DFT results

Crystal & Space group & Theory & Result \\
\hline
Zn₃MoO₅ & C2/m & r2SCAN & cell volume (36 atoms) 387.0 Å³ \\
CsLaSi₄ & C222₁ & PBEsol & cell volume (24 atoms) 572.1 Å³ \\
zinc-blende MnAs & - & r2SCAN & cell volume 187.3 Å³; number of formula units Z 4; volume per atom 23.41 Å³ \\
GePb₃C₃Sn & Pmm2 & r2SCAN & cell volume 165.7 Å³; number of atoms in the cell 8 \\